[DFT-r2SCAN] Cr3GaS6 (P3m1): mean atoms-in-molecules (AIM) basin volume for Ga = 13.0 Å^3, mean atoms-in-molecules (AIM) basin volume for Cr = 9.6 Å^3, mean atoms-in-molecules (AIM) basin volume for S = 23.8 Å^3
[DFT-r2SCAN] Ge2IrLaPt (P4/nmm): mean atoms-in-molecules (AIM) basin volume for La = 20.4 Å^3, mean atoms-in-molecules (AIM) basin volume for Ir = 21.4 Å^3, mean atoms-in-molecules (AIM) basin volume for Pt = 23.1 Å^3, mean atoms-in-molecules (AIM) basin volume for Ge = 15.0 Å^3
[r²SCAN+U] Li2Mn2O11Si4 (P-1): mean atoms-in-molecules (AIM) basin volume for Li = 3.5 Å^3, mean atoms-in-molecules (AIM) basin volume for Mn = 10.1 Å^3, mean atoms-in-molecules (AIM) basin volume for Si = 2.8 Å^3, mean atoms-in-molecules (AIM) basin volume for O = 16.2 Å^3
[DFT-r2SCAN] KPb2Pt2 (C2/m): mean atoms-in-molecules (AIM) basin volume for K = 21.3 Å^3, mean atoms-in-molecules (AIM) basin volume for Pt = 27.0 Å^3, mean atoms-in-molecules (AIM) basin volume for Pb = 29.8 Å^3
[r²SCAN+U] Ba3Fe2O9Sr (P-3m1): mean atoms-in-molecules (AIM) basin volume for Ba = 22.1 Å^3, mean atoms-in-molecules (AIM) basin volume for Sr = 14.7 Å^3, mean atoms-in-molecules (AIM) basin volume for Fe = 6.6 Å^3, mean atoms-in-molecules (AIM) basin volume for O = 12.8 Å^3
[DFT-r2SCAN] BaPb2HgF8 (Pmmm): mean atoms-in-molecules (AIM) basin volume for Ba = 23.6 Å^3, mean atoms-in-molecules (AIM) basin volume for Pb = 21.0 Å^3, mean atoms-in-molecules (AIM) basin volume for Hg = 18.1 Å^3, mean atoms-in-molecules (AIM) basin volume for F = 14.8 Å^3
[r²SCAN+rVV10] Ag2Cl9K3Pd (P-3m1): mean atoms-in-molecules (AIM) basin volume for K = 22.7 Å^3, mean atoms-in-molecules (AIM) basin volume for Ag = 15.9 Å^3, mean atoms-in-molecules (AIM) basin volume for Pd = 13.6 Å^3, mean atoms-in-molecules (AIM) basin volume for Cl = 28.9 Å^3
[DFT-r2SCAN] CoMnP2Zr (I-4m2): mean atoms-in-molecules (AIM) basin volume for Zr = 13.1 Å^3, mean atoms-in-molecules (AIM) basin volume for Mn = 10.2 Å^3, mean atoms-in-molecules (AIM) basin volume for Co = 10.7 Å^3, mean atoms-in-molecules (AIM) basin volume for P = 14.9 Å^3